Calculated properties

trigonal SnInSb (P3m1, trigonal) by DFT (PBEsol) => unit-cell volume (3 atoms) 84.72 Å³
orthorhombic Ag2LuLaO2 (Imma, orthorhombic) by MACE-MPA-0 (machine-learned potential) => unit-cell volume (24 atoms) 468.2 Å³
orthorhombic PtV5 (Cmmm, orthorhombic) by vdW-DF3-opt1 => unit-cell volume 159.1 Å³, number of formula units Z 2
tetragonal TaAcBa2O6 (I4/m, tetragonal) by r2SCAN meta-GGA => unit-cell volume (20 atoms) 335.2 Å³
tetragonal AlPdMg (P4/nmm, tetragonal) by r2SCAN meta-GGA => unit-cell volume (6 atoms) 110.3 Å³
monoclinic Y5N4 (C2/c, monoclinic) by r2SCAN meta-GGA => unit-cell volume (36 atoms) 598.3 Å³
Au6CuAgSn6 (R3) by HSEsol => unit-cell volume (hexagonal axes, 42 atoms) 919.4 Å³, volume per atom 21.89 Å³
ThCr2Si2-type Ir2LaSi2 by DFT (PBEsol) => unit-cell volume (10 atoms) 172.5 Å³
tetragonal PtGe (P4/nmm, tetragonal) by MACE-MPA-0 (machine-learned potential) => unit-cell volume (Z = 2) 64.66 Å³
orthorhombic Sn15SiO32 (Fmmm, orthorhombic) by r²SCANh => unit-cell volume 2241 Å³, number of atoms in the cell 192
VOCl (Pmmn) by optB88-vdW => unit-cell volume 97.50 Å³, number of formula units Z 2
cubic Na3OBr (Pm-3m, cubic) by DFT (PBE) => unit-cell volume 97.87 Å³, number of formula units Z 1
monoclinic Al5Cd (P2/m, monoclinic) by DFT (PBE) => unit-cell volume (Z = 1) 106.7 Å³, volume per atom 17.78 Å³
tetragonal AlAuSiSe4 (I-4, tetragonal) by DFT (PBEsol) => unit-cell volume (14 atoms) 326.9 Å³
AuO (C2/m) by vdW-DF-C09 => unit-cell volume 112.3 Å³, number of atoms in the cell 8, volume per atom 14.04 Å³
tetragonal AlZn3Pt4 (I4/mmm, tetragonal) by r2SCAN meta-GGA => unit-cell volume 226.9 Å³, number of formula units Z 2, volume per atom 14.18 Å³
tetragonal Ru2SmGe2 (I4/mmm, tetragonal) by DFT (PBEsol) => unit-cell volume 178.7 Å³, number of atoms in the cell 10
monoclinic As4Se4 (P2_1/c, monoclinic) by HSE06+D3 => unit-cell volume (32 atoms) 781.4 Å³, volume per atom 24.42 Å³
monoclinic Sn2Si2SO7 (Cm, monoclinic) by DFT (PBE) => unit-cell volume (24 atoms) 323.2 Å³
Li2EuPb (Fm-3m) by r2SCAN meta-GGA => unit-cell volume (Z = 4) 360.8 Å³
monoclinic Pb2Sb2O4IBr (Pm, monoclinic) by SevenNet-0+D3(BJ) (machine-learned potential) (remark: doubtful: it relaxed to a cell whose proportions differ from the given one's by over 8%) => unit-cell volume 227.1 Å³, number of atoms in the cell 10
tetragonal ZnFeRbP2 (I-4m2, tetragonal) by r2SCAN meta-GGA => unit-cell volume (10 atoms) 219.4 Å³, volume per atom 21.94 Å³
rhombohedral Ga7Te10 (R32, rhombohedral) by PET-MAD-S 1.6 (machine-learned potential) => unit-cell volume (hexagonal axes) 3294 Å³, number of atoms in the cell 102
CsSn2I5 (P4/mmm) by r²SCAN+rVV10 => unit-cell volume (Z = 1) 341.8 Å³, volume per atom 42.72 Å³